First-principles data

Within r²SCAN+U, 4H-SrMnO₃ (space group No. 194) is found to have a total spin moment of 0.00 μB per formula unit. Be₃Ga₂B₂S₉ (space group No. 1) was studied in r2SCAN, where its net moment per formula unit equals 0.00 μB. TiInNi₂O₆ (space group No. 146) was studied in WC (remark: another spin order may be lower), where its magnetic moment per formula unit equals 3.0 μB. SrNiSn₃ (space group No. 107) was studied in PBE, where its net magnetisation equals 0.00 μB per formula unit.